When orthorhombic Nd₂Co₂SiC in No. 71 is calculated with DFT (r2SCAN), the modulus of rigidity is 39.8 GPa, the elastic modulus is 106 GPa, the Poisson coefficient is 0.34, the ρ is 6.97 g/cm³, the K is 104 GPa and the A^U is 1.9. When tetragonal Th₄GeTeSe₂ in No. 123 is calculated with r2SCAN+rVV10, the modulus of rigidity is 35 GPa and the elastic modulus is 93 GPa. When monoclinic Ba₂GeP₂ in No. 14 is calculated with r2SCAN+rVV10, the modulus of rigidity is 25.9 GPa, the elastic modulus is 64.5 GPa, the Poisson coefficient is 0.24, the ρ is 4.62 g/cm³, the K is 41.8 GPa and the A^U is 0.73. When Ti3Al2Sn in Cmmm is calculated with DFT (r2SCAN), the modulus of rigidity is 76.9 GPa, the elastic modulus is 188 GPa, the Poisson coefficient is 0.22, the ρ is 5.14 g/cm³, the K is 114 GPa and the A^U is 0.58. When InZr2Te4 in P2/m is calculated with r2SCAN+rVV10, the modulus of rigidity is 19 GPa and the elastic modulus is 46 GPa. When tetragonal MgHgZn₂S₄ in No. 121 is calculated with DFT (r2SCAN), the modulus of rigidity is 24.8 GPa, the elastic modulus is 66.3 GPa, the Poisson coefficient is 0.34, the ρ is 4.61 g/cm³, the K is 67.9 GPa and the A^U is 0.96. We ran DFT (r2SCAN) on hexagonal Zr₂Cu₃Al in No. 194 and found that its modulus of rigidity is 67.0 GPa, its elastic modulus is 171 GPa, its Poisson coefficient is 0.28, its ρ is 7.06 g/cm³, its K is 128 GPa and its A^U is 0.04. We ran DFT (r2SCAN) on hexagonal AlHf₃N₂ in No. 194 and found that its modulus of rigidity is 140 GPa and its elastic modulus is 338 GPa. When tetragonal YAg₂ in No. 139 is calculated with DFT (r2SCAN), the modulus of rigidity is 32 GPa and the elastic modulus is 85 GPa. We ran DFT (r2SCAN) on monoclinic MgZn₂TeO₆ in No. 15 and found that its modulus of rigidity is 58.2 GPa, its elastic modulus is 154 GPa, its Poisson coefficient is 0.32, its ρ is 5.52 g/cm³, its K is 147 GPa and its A^U is 0.87. We ran DFT (r2SCAN) on La2Ir4CuSi3 in P-4m2 and found that its modulus of rigidity is 58.5 GPa, its elastic modulus is 158 GPa, its Poisson coefficient is 0.35, its ρ is 11.3 g/cm³, its K is 173 GPa and its A^U is 0.14. We ran DFT (r2SCAN) on tetragonal Ti₂TaBi in No. 123 and found that its modulus of rigidity is 67.9 GPa, its elastic modulus is 174 GPa, its Poisson coefficient is 0.28, its ρ is 10.7 g/cm³, its K is 131 GPa and its A^U is 0.09. We ran r2SCAN+rVV10 on La2CoInBi in P4/mmm and found that its modulus of rigidity is 30.9 GPa, its elastic modulus is 79.9 GPa, its Poisson coefficient is 0.29, its ρ is 8.10 g/cm³, its K is 62.3 GPa and its A^U is 1.2. When Zr2FeCo3 in R-3m is calculated with DFT (r2SCAN), the modulus of rigidity is 61 GPa and the elastic modulus is 161 GPa. When rocksalt sodium chloride in No. 225 is calculated with DFT (r2SCAN), the modulus of rigidity is 17.1 GPa, the elastic modulus is 42.5 GPa, the Poisson coefficient is 0.24, the ρ is 2.20 g/cm³, the K is 27.5 GPa and the A^U is 0.40. Measurements on it find a shear modulus of 14.8 GPa, a Young's modulus of 40 GPa (rock salt), a Poisson's ratio of 0.248 (treated as isotropic solid), a density of 2.15 g/cm³ (initial density of shock specimen) and a bulk modulus of 23.8 GPa (302 K, ultrasonic). We ran DFT (r2SCAN) on Mg2ScNbN4 in P2/m and found that its modulus of rigidity is 147 GPa, its elastic modulus is 353 GPa, its Poisson coefficient is 0.20, its ρ is 4.71 g/cm³, its K is 197 GPa and its A^U is 0.43.